Simulation summary

CuGaCl4 [P-42c]; r2SCAN meta-GGA; vibrational entropy (50 K) 42.0 J/(mol K); vibrational entropy (100 K) 96.0 J/(mol K); vibrational entropy (200 K) 174.6 J/(mol K); vibrational entropy (298 K) 228.0 J/(mol K); vibrational entropy (600 K) 328.2 J/(mol K); vibrational entropy (1000 K) 403.8 J/(mol K)
Ti2TaV3C4 [P-3m1]; PBEsol+DMFT; electronic heat capacity coefficient γ 23.12 mJ/(mol K²)
cubic MoV [No. 221]; PBEsol+DMFT; electronic heat capacity coefficient γ 3.450 mJ/(mol K²)
hexagonal Sr₃FeN₃ [No. 176]; r2SCAN meta-GGA; isochoric heat capacity (50 K) 37.1 J/(mol K); isochoric heat capacity (100 K) 84.0 J/(mol K); isochoric heat capacity (200 K) 128.1 J/(mol K); isochoric heat capacity (298 K) 147.0 J/(mol K); isochoric heat capacity (600 K) 165.9 J/(mol K); isochoric heat capacity (1000 K) 171.5 J/(mol K)
tetragonal Rh₃IrPt₄ [No. 139]; r2SCAN meta-GGA; energy above hull 50 meV/atom; cohesive energy 5.76 eV/atom; states at Fermi level 1.49 per eV per atom; unenhanced Sommerfeld coefficient 28.08 mJ/(mol K²); density 18.28 g/cm³; formation energy with spin-orbit coupling 0.001 eV/atom
Sr2IrPdAl4 [Amm2]; r2SCAN meta-GGA; energy above hull 1 meV/atom; cohesive energy 4.34 eV/atom; states at Fermi level 0.45 per eV per atom; unenhanced Sommerfeld coefficient 8.56 mJ/(mol K²); density 5.40 g/cm³; formation energy with spin-orbit coupling -0.686 eV/atom
cubic ZrRhAs [No. 216]; r2SCAN meta-GGA; vibrational entropy (50 K) 6.0 J/(mol K); vibrational entropy (100 K) 26.7 J/(mol K); vibrational entropy (200 K) 65.7 J/(mol K); vibrational entropy (298 K) 92.7 J/(mol K); vibrational entropy (600 K) 143.1 J/(mol K); vibrational entropy (1000 K) 180.9 J/(mol K)
amorphous Fe75Ta16W9; r2SCAN meta-GGA (remark: a learned potential made the glass); vibrational entropy at 300 K 3.82 k_B per atom; zero-point energy 34.0 meV/atom
tetragonal PdBi₂; PBEsol with the coupling to phonons; Sommerfeld coefficient γ 5.51 mJ/(mol K²); vs lab value: Sommerfeld coefficient = 7.56 mJ/(mol K²) (β, single crystal, specific heat)
CuSc2Te2F4 [C2/m]; PET-MAD, harmonic, at constant volume, on a structure that the potential relaxed and DFT didn't; harmonic heat capacity at 298 K by a learned potential 200.7 J/(mol K)
orthorhombic GaCrSe₃ [No. 36]; r2SCAN+rVV10; vibrational entropy (50 K) 17.5 J/(mol K); vibrational entropy (100 K) 55.0 J/(mol K); vibrational entropy (200 K) 120.0 J/(mol K); vibrational entropy (298 K) 165.0 J/(mol K); vibrational entropy (600 K) 249.0 J/(mol K); vibrational entropy (1000 K) 312.5 J/(mol K)
orthorhombic Y₇Ru₂Bi₂ [No. 44]; r2SCAN meta-GGA; energy above hull 82 meV/atom; cohesive energy 4.73 eV/atom; states at Fermi level 0.61 per eV per atom; unenhanced Sommerfeld coefficient 15.7 mJ/(mol K²); density 6.81 g/cm³; formation energy with spin-orbit coupling -0.539 eV/atom
tetragonal Ti₂AuAg₃ [No. 99], on the lattice of Sc2AuAg3; PBEsol+DMFT; electronic heat capacity coefficient γ 25.638 mJ/(mol K²)
orthorhombic LaHfNi₂Al₄ [No. 38]; r2SCAN meta-GGA; energy above hull 112 meV/atom; cohesive energy 4.77 eV/atom; states at Fermi level 0.40 per eV per atom; unenhanced Sommerfeld coefficient 7.60 mJ/(mol K²); density 6.50 g/cm³; formation energy with spin-orbit coupling -0.525 eV/atom
hexagonal Gd₂Be₂GeSi [No. 187]; r2SCAN meta-GGA; energy above hull 0.0 meV/atom; cohesive energy 4.72 eV/atom; states at Fermi level 0.40 per eV per atom; unenhanced Sommerfeld coefficient 5.70 mJ/(mol K²); density 6.59 g/cm³
CaYAgTe3 [Pnma]; r2SCAN+rVV10; vibrational entropy (50 K) 43.8 J/(mol K); vibrational entropy (100 K) 112.2 J/(mol K); vibrational entropy (200 K) 204.0 J/(mol K); vibrational entropy (298 K) 261.6 J/(mol K); vibrational entropy (600 K) 364.8 J/(mol K); vibrational entropy (1000 K) 441.0 J/(mol K)
co-substituted Ag₉In₄ (Zn on 14/36 Ag sites, Sn on 3/16 In sites); r2SCAN meta-GGA (remark: it fails the test of stability); volume change on forming from the elements -2.24 %; heat of formation 0.0238 eV/atom; energy above competing phases 0.064 eV/atom
trigonal K₃FeTe₂O₉ [No. 164]; r2SCAN+U; energy above hull 71 meV/atom; states at Fermi level 0.03 per eV per atom; unenhanced Sommerfeld coefficient 1.1 mJ/(mol K²); density 5.17 g/cm³; formation energy with spin-orbit coupling -1.522 eV/atom
paralstonite BaCa(CO₃)₂; r2SCAN meta-GGA; isochoric heat capacity (50 K) 35 J/(mol K); isochoric heat capacity (100 K) 90 J/(mol K); isochoric heat capacity (200 K) 137 J/(mol K); isochoric heat capacity (298 K) 162 J/(mol K); isochoric heat capacity (600 K) 208 J/(mol K); isochoric heat capacity (1000 K) 231 J/(mol K)
monoclinic CoRuIr₃ [No. 12]; r2SCAN meta-GGA; energy above hull 36 meV/atom; cohesive energy 6.48 eV/atom; states at Fermi level 0.87 per eV per atom; unenhanced Sommerfeld coefficient 10.30 mJ/(mol K²); density 18.12 g/cm³; formation energy with spin-orbit coupling -0.002 eV/atom
a-S₀.₄₉Sb₀.₂₆Ge₀.₂Se₀.₀₅; r2SCAN+rVV10 (remark: a learned potential made the glass); vibrational entropy at 300 K 4.32 k_B per atom; zero-point energy 33.8 meV/atom
tetragonal Sr₅Pd₃ [No. 140]; r2SCAN meta-GGA; energy above hull 24 meV/atom; cohesive energy 3.15 eV/atom; states at Fermi level 0.46 per eV per atom; unenhanced Sommerfeld coefficient 8.64 mJ/(mol K²); density 5.02 g/cm³
W₀.₇₆Si₀.₂₄ metallic glass; r2SCAN meta-GGA (remark: a learned potential made the glass); vibrational entropy at 300 K 4.03 k_B per atom; zero-point energy 34.4 meV/atom
cubic Y₄Rh₁₂Si [No. 229]; r2SCAN meta-GGA; energy above hull 34 meV/atom; cohesive energy 5.75 eV/atom; states at Fermi level 1.00 per eV per atom; unenhanced Sommerfeld coefficient 40.3 mJ/(mol K²); density 9.73 g/cm³